DFT results

DFT (r2SCAN) predicts that Ga1 Nb1 in Cmcm, No. 63 (-1.5% (010) biaxial strain, out-of-plane dimension fixed) has a lowest Γ-point phonon frequency excluding acoustic modes (imaginary reported as negative) of 98.40 cm^-1.

DFT (r2SCAN) gives Ga8N5P3 in P3m1 a lowest Γ-point phonon frequency excluding acoustic modes (imaginary reported as negative) of 48.59 cm^-1.

B3LYP predicts that ilmenite-type nickel titanate (-1% uniaxial deformation along [0001]) (remark: not the ground state) has a lowest Γ-point phonon frequency excluding acoustic modes (imaginary reported as negative) of 185.5 cm^-1.

DFT (r2SCAN) gives Pb2 Se2 Te1 Zn1 in P-3m1, No. 164 (in the Pb2CdSe2Te lattice) a lowest Γ-point phonon frequency excluding acoustic modes (imaginary reported as negative) of -72.73 cm^-1.

DFT (PBEsol) predicts that Cd1 Co2 Pt8 Zn1 in I4/mmm, No. 139 (at p = 5 GPa) has a lowest Γ-point phonon frequency excluding acoustic modes (imaginary reported as negative) of 60.89 cm^-1.

rVV10 predicts that S3 Se7 Sn1 W4 in P3m1, No. 156 has a lowest Γ-point phonon frequency excluding acoustic modes (imaginary reported as negative) of 12.74 cm^-1.

CHGNet 0.3.0 (machine-learned potential) predicts that Pt2AuAg3 in P4/mmm (at 3 GPa) has a lowest Γ-point phonon frequency excluding acoustic modes (imaginary reported as negative) of 37.70 cm^-1.

DFT (r2SCAN) predicts that chalcopyrite cadmium tin arsenide in I-42d, No. 122 (remark: doubtful: differences from other cells or methods may come from unequal k-meshes, smearings or other settings) has a lowest Γ-point phonon frequency excluding acoustic modes (imaginary reported as negative) of 44.45 cm^-1.

hybrid DFT (HSE06) predicts that Ge1 Nb2 Si1 Ta2 in P4mm, No. 99 has a lowest Γ-point phonon frequency excluding acoustic modes (imaginary reported as negative) of 74.23 cm^-1.

DFT (r2SCAN) predicts that Cd1 Hg2 Te3 in I-4m2, No. 119 has a lowest Γ-point phonon frequency excluding acoustic modes (imaginary reported as negative) of 19.79 cm^-1.

DFT (r2SCAN) predicts that Al1 Nb1 Pt2 in P4/mmm, No. 123 has a lowest Γ-point phonon frequency excluding acoustic modes (imaginary reported as negative) of 86.54 cm^-1.

DFT (PBEsol) gives Ge2 Si1 in Imm2, No. 44 a lowest Γ-point phonon frequency excluding acoustic modes (imaginary reported as negative) of 84.62 cm^-1, an average κL at 300 K of 49.67 W m⁻¹ K⁻¹ and a mean phonon thermal conductivity κph at 300 K, excluding phonon-isotope scattering of 56.84 W m⁻¹ K⁻¹.

BLYP predicts that BaYNO in P4/mmm has a lowest Γ-point phonon frequency excluding acoustic modes (imaginary reported as negative) of -294.1 cm^-1.

PET-OMAD-S (machine-learned potential) gives zinc chromate in P2/c, No. 13 a lowest Γ-point phonon frequency excluding acoustic modes (imaginary reported as negative) of -67.98 cm^-1.

DFT (r2SCAN) predicts that Fe1 Lu1 O6 Sr2 in Fm-3m, No. 225 (remark: not the ground state) has a lowest Γ-point phonon frequency excluding acoustic modes (imaginary reported as negative) of -109.0 cm^-1.

rVV10 gives Hf1 S6 Ti1 Zr1 in P3m1, No. 156 (-1.5% uniaxial deformation along [11-20]) a lowest Γ-point phonon frequency excluding acoustic modes (imaginary reported as negative) of -84.44 cm^-1.

DFT (PBEsol) predicts that Ru2Co2Ni in P2/m (-3% biaxial strain in the (001) plane) has a lowest Γ-point phonon frequency excluding acoustic modes (imaginary reported as negative) of 94.14 cm^-1.

AM05 gives Au2 Sr1 Zr1 in P4/mmm, No. 123 a lowest Γ-point phonon frequency excluding acoustic modes (imaginary reported as negative) of 64.40 cm^-1.

DFT (PBEsol) predicts that Hg1 Se2 Te3 Zn4 in R3m, No. 160 has a lowest Γ-point phonon frequency excluding acoustic modes (imaginary reported as negative) of 22.56 cm^-1.

PET-MAD-S 1.6 (machine-learned potential) gives Cs2Mg2PSb in P4mm a lowest Γ-point phonon frequency excluding acoustic modes (imaginary reported as negative) of 54.99 cm^-1, an average κL at 300 K of 1.776 W m⁻¹ K⁻¹, a phonon thermal conductivity perpendicular to the c-axis at 300 K of 2.326 W m⁻¹ K⁻¹, a lattice contribution to the c-axis thermal conductivity at 300 K of 0.675 W m⁻¹ K⁻¹ and a mean phonon thermal conductivity κph at 300 K, excluding phonon-isotope scattering of 1.793 W m⁻¹ K⁻¹.

HSE06+D3 predicts that As2 F2 O6 Ti1 in P-3, No. 147 (in the TiP2O6F2 lattice) has a lowest Γ-point phonon frequency excluding acoustic modes (imaginary reported as negative) of 83.59 cm^-1.

BLYP predicts that Ca1 Li2 Pt1 in P4/mmm, No. 123 has a lowest Γ-point phonon frequency excluding acoustic modes (imaginary reported as negative) of -47.91 cm^-1.

DFT (r2SCAN) predicts that SrAgAsO4 in Cmcm (on the lattice of CaAgAsO4) has a lowest Γ-point phonon frequency excluding acoustic modes (imaginary reported as negative) of -75.78 cm^-1.

DFT (r2SCAN) predicts that Ge4 S1 Se1 Te2 in R3m, No. 160 (at p = 1.5 GPa) has a lowest Γ-point phonon frequency excluding acoustic modes (imaginary reported as negative) of 46.87 cm^-1.

DFT (PBEsol) predicts that Al1 Ga1 O6 Zn3 in R3m, No. 160 has a lowest Γ-point phonon frequency excluding acoustic modes (imaginary reported as negative) of 59.30 cm^-1, an average high-frequency dielectric constant of 4.306 and a directionally averaged long-wavelength refractive index of 2.075.

PET-MAD-S 1.6 (machine-learned potential) gives Al1 La1 Si2 in P-3m1, No. 164 a lowest Γ-point phonon frequency excluding acoustic modes (imaginary reported as negative) of 77.76 cm^-1.

PET-OMAD-S (machine-learned potential) gives Pb4HgS5 in I4 a lowest Γ-point phonon frequency excluding acoustic modes (imaginary reported as negative) of -45.57 cm^-1.

DFT (PBEsol) predicts that Mg1 O3 Zn2 in P3m1, No. 156 has a lowest Γ-point phonon frequency excluding acoustic modes (imaginary reported as negative) of 82.95 cm^-1, an average κL at 300 K of 35.08 W m⁻¹ K⁻¹, a phonon thermal conductivity perpendicular to the c-axis at 300 K of 38.44 W m⁻¹ K⁻¹, a lattice contribution to the c-axis thermal conductivity at 300 K of 28.36 W m⁻¹ K⁻¹ and a mean phonon thermal conductivity κph at 300 K, excluding phonon-isotope scattering of 37.87 W m⁻¹ K⁻¹.

DFT (r2SCAN) predicts that Au1 Bi2 Ga1 in R3m, No. 160 has a lowest Γ-point phonon frequency excluding acoustic modes (imaginary reported as negative) of 24.86 cm^-1.

DFT (r2SCAN) gives Mo1 O8 V2 in Cmm2, No. 35 (+2% (001) biaxial strain, out-of-plane dimension fixed) a lowest Γ-point phonon frequency excluding acoustic modes (imaginary reported as negative) of -189.9 cm^-1, an average high-frequency dielectric constant of 5.759 and a directionally averaged long-wavelength refractive index of 2.400.

PET-MAD-S 1.6 (machine-learned potential) predicts that Au1 Sr2 Zn1 in Amm2, No. 38 has a lowest Γ-point phonon frequency excluding acoustic modes (imaginary reported as negative) of 78.06 cm^-1.

DFT (PBEsol) gives In1 O3 Sb1 in R3m, No. 160 (at p = 3 GPa) a lowest Γ-point phonon frequency excluding acoustic modes (imaginary reported as negative) of 124.4 cm^-1, an average high-frequency dielectric constant of 4.616, a directionally averaged long-wavelength refractive index of 2.148 and an extraordinary minus ordinary refractive index of -0.089.